{"compound": "As2Ga3Sb", "space_group": "P3m1", "method": "SevenNet-0 (machine-learned potential)", "unit cell volume (6 atoms) [Å³]": 154.1, "volume per atom [Å³]": 25.68}
{"compound": "NaTi2O3", "space_group": "P-3m1", "method": "r2SCAN", "unit cell volume (6 atoms) [Å³]": 62.16}
{"compound": "Ag3Bi2O6Tl", "space_group": "C2/m", "method": "HSE06", "unit cell volume [Å³]": 423.6, "number of formula units Z": 2, "volume per atom [Å³]": 17.65}
{"compound": "ZrPd", "space_group": "Cmcm", "method": "optB88-vdW", "unit cell volume (Z = 4) [Å³]": 153.3}
{"compound": "La4Pd12Sb", "space_group": "Im-3m", "method": "r2SCAN", "unit cell volume (34 atoms) [Å³]": 658.2, "volume per atom [Å³]": 19.36}
{"compound": "AuCu3-type Ga3Lu", "method": "HISS", "unit cell volume (Z = 1) [Å³]": 72.94}
{"compound": "beta-NiO4U", "method": "r²SCAN+U+rVV10", "unit cell volume [Å³]": 285.6, "number of atoms in the cell": 24, "volume per atom [Å³]": 11.90}
{"compound": "Al4Ba2Ga3InSr2", "space_group": "I4mm", "method": "MACE-MPA-0 (machine-learned potential)", "unit cell volume [Å³]": 673.9, "number of atoms in the cell": 24}
{"compound": "MnNiP", "space_group": "Pnma", "method": "r2SCAN", "unit cell volume (Z = 4) [Å³]": 142.9, "volume per atom [Å³]": 11.91}
{"compound": "Ag2RhSiSe5", "space_group": "P21/m", "method": "r²SCAN+rVV10", "unit cell volume (Z = 4) [Å³]": 826.2}
{"compound": "Cl3Na", "space_group": "R-3m", "method": "PBEsol", "unit cell volume (hexagonal axes) [Å³]": 349.3, "number of atoms in the cell": 12}
{"compound": "BaO6PbV2", "space_group": "P-6m2", "method": "PBE", "unit cell volume (Z = 1) [Å³]": 135.9}
{"compound": "In2Te5(I)", "method": "r²SCAN+rVV10", "unit cell volume (Z = 4) [Å³]": 982.8}
{"compound": "AuLuSSe", "space_group": "R-3m", "method": "r2SCAN", "unit cell volume (hexagonal axes, Z = 6) [Å³]": 540.8}
{"compound": "CsPbI3", "space_group": "P4/mbm", "method": "PBEsol", "unit cell volume (Z = 2) [Å³]": 471.6, "volume per atom [Å³]": 47.16}
{"compound": "Ba2FN", "space_group": "R-3m", "method": "r2SCAN", "unit cell volume (hexagonal axes) [Å³]": 275.2, "number of formula units Z": 3}
{"compound": "Ba2NbO(PO4)2F", "space_group": "P21", "method": "r2SCAN", "unit cell volume [Å³]": 461.1, "number of formula units Z": 2, "volume per atom [Å³]": 15.37}
{"compound": "Al8Hf3Mo", "space_group": "R3m", "method": "r2SCAN", "unit cell volume (hexagonal axes) [Å³]": 592.6, "number of formula units Z": 3}
{"compound": "Pt7SnSb2", "space_group": "I4/mmm", "method": "PET-OMat-S (machine-learned potential)", "unit cell volume (Z = 2) [Å³]": 371.3}
{"compound": "Cd3S2Se2Zn", "space_group": "Pmm2", "method": "r2SCAN", "unit cell volume (8 atoms) [Å³]": 203.9, "volume per atom [Å³]": 25.49}
{"compound": "V2W4O17", "space_group": "P2/m", "method": "r2SCAN", "unit cell volume [Å³]": 323.2, "number of atoms in the cell": 23, "volume per atom [Å³]": 14.05}
{"compound": "GaPu", "space_group": "Pm-3m", "method": "r2SCAN", "unit cell volume [Å³]": 45.66, "number of atoms in the cell": 2, "volume per atom [Å³]": 22.83}
{"compound": "Ga4SbP3", "space_group": "P-43m", "method": "PET-MAD-S 1.6 (machine-learned potential)", "unit cell volume [Å³]": 177.9, "number of atoms in the cell": 8}
{"compound": "AgCdCuSe4Si", "space_group": "I-4", "method": "r2SCAN", "unit cell volume (Z = 2) [Å³]": 382.6}
{"compound": "IrRu2Y3", "space_group": "P4/mmm", "method": "r2SCAN", "unit cell volume [Å³]": 117.7, "number of formula units Z": 1}
{"compound": "CN3TiW3", "space_group": "Amm2", "method": "HSE06", "unit cell volume (Z = 2) [Å³]": 158.9}
{"compound": "MgPb4S5", "space_group": "R3m", "method": "PBEsol", "unit cell volume (hexagonal axes, Z = 3) [Å³]": 923.4}
{"compound": "B2Cu2HgSe8Zn3", "space_group": "C2", "method": "MACE-MPA-0 (machine-learned potential)", "unit cell volume [Å³]": 679.8, "number of formula units Z": 2}
{"compound": "Hf8N5", "space_group": "P-4m2", "method": "r2SCAN", "unit cell volume [Å³]": 185.2, "number of formula units Z": 1}
{"compound": "Sr2CuSO6", "space_group": "I4/m", "method": "r2SCAN", "unit cell volume [Å³]": 219.9, "number of atoms in the cell": 20}
{"compound": "MoN2", "space_group": "P63/mmc", "method": "r2SCAN", "unit cell volume [Å³]": 56.64, "number of formula units Z": 2}
{"compound": "Fe5GaNi6", "space_group": "C2/m", "method": "r2SCAN", "unit cell volume (24 atoms) [Å³]": 271.9}